First-principles data

## Bi1 Br1 Cd1 S2 (C2/m, no. 12), cadmium-on-bismuth antisite (Cd(Bi)), in the growth regime where the defect forms most readily
r2SCAN with HSE06 band edges results
formation energy at the VBM for charge state +1: 1.39 eV
formation energy at the VBM for charge state 0: 1.87 eV
formation energy at the VBM for charge state -1: 2.38 eV

## Ti3Fe2Co (P4/mmm)
r2SCAN meta-GGA results
R(450 nm): 52 %
R(550 nm): 52 %
R(633 nm): 55 %
R(650 nm): 56 %

## Ag1 Au1 In1 Pd1 (F-43m, no. 216)
r2SCAN meta-GGA results
N_4d(E_F) of Pd in states/(eV·Pd atom): 0.24
N_4d(E_F) of Ag in states/(eV·Ag atom): 0.059
N_5d(E_F) of Au in states/(eV·Au atom): 0.079
N_5s(E_F) of In in states/(eV·In atom): 0.10
N_5p(E_F) of In in states/(eV·In atom): 0.45

## Mg4Ir7P6 (Im-3m), 193Ir Mössbauer spectrum
r2SCAN meta-GGA results
average Mössbauer isomer shift (IS) referenced to iridium metal: -0.66 mm/s

## Mg1 Se2 Zn1 (P3m1, no. 156)
r2SCAN+rVV10 results
F_vib including zero-point energy at 50 K: 32 meV/atom
F_vib including zero-point energy at 100 K: 27 meV/atom
F_vib including zero-point energy at 200 K: 7 meV/atom
F_vib including zero-point energy at 298 K: -24 meV/atom
F_vib including zero-point energy at 600 K: -160 meV/atom
F_vib including zero-point energy at 1000 K: -401 meV/atom

## monoclinic CaGe2O5, at 300 kelvin
r2SCAN meta-GGA results
phononic part of the thermal conductivity: 7.1 W/(m K)
lattice thermal conductivity without isotope scattering: 7.1 W/(m K)
κ_lat (grain size 100 nm): 5.1 W/(m K)
lattice thermal diffusivity α_L: 2.7 mm²/s
volumetric specific heat at constant volume: 2.65 MJ/(m³ K)
heat-capacity-weighted anharmonic phonon linewidth as a percentage of frequency: 2.0

## Rb3LaAc2O6 (C2/m)
r2SCAN meta-GGA results
bulk-to-shear modulus ratio: 1.96
compressional wave velocity: 4.18 km/s
transverse acoustic velocity: 2.30 km/s
Debye sound velocity v_D: 2.57 km/s
Θ_D: 278 K
amorphous limit of the lattice thermal conductivity: 0.65 W/(m K)

## cubic Ir (110) grown on cubic ZnS (110)
r2SCAN+rVV10 results
remark: this method failed a lab check: work of separation
work of separation (WoS): 2.63 J m-2

## I6 In1 Rb3 Tl2 (C2/m, no. 12)
r2SCAN+rVV10 results
average QTAIM charge of Rb: 0.82 e
average QTAIM charge of Tl: 0.60 e
average QTAIM charge of In: 0.64 e
average QTAIM charge of I: -0.72 e

## Er1 Ga4 Lu1 Ni2 (Amm2, no. 38)
r2SCAN meta-GGA results
mean atomic volume: 16.5 Å³ per atom

## Mn2InCr3Se8 (R-3m)
r2SCAN with spin–orbit coupling results
m_L(Cr) with spins along the c direction: -0.004 μ_B

## Cl4 Co1 Cs2 (Pnma, no. 62)
r2SCAN+U+rVV10 results
linear pressure coefficient of E_g: -50.8 meV/GPa
calculated band-gap deformation potential dE_g/d ln V: 0.82 eV
calculated direct-gap volume deformation potential a_V: 1.01 eV
d ln μ/d ln V of the magnetic moment μ: 0.01
bulk modulus (K): 16.2 GPa
lab value: bulk modulus = 17 GPa

## HfZr2SiC4 (P3m1), at 5 GPa
SevenNet-l3i5 (machine-learned potential) results
mean atomic volume: 14.6 Å³ per atom

## Co2 Zn1 Zr1 (Fm-3m, no. 225)
GGA-PBEsol results
formation enthalpy: -0.30 eV/atom

## O13 Ti8 (R-3, no. 148)
r2SCAN+U shifted to the HSE06 gap results
refractive index perpendicular to the c axis at 589 nm: 2.81
refractive index n in the crystallographic c direction at λ = 589 nm: 3.02

## Ge1 Pt2 Y1 (Cmcm, no. 63)
r2SCAN meta-GGA results
interband imaginary permittivity ε″ at 0.5 eV: 19
interband imaginary permittivity ε″ at 0.75 eV: 17
interband imaginary permittivity ε″ at 1 eV: 18
interband imaginary permittivity ε″ at 1.25 eV: 23
interband imaginary permittivity ε″ at 1.5 eV: 21
interband imaginary permittivity ε″ at 2 eV: 18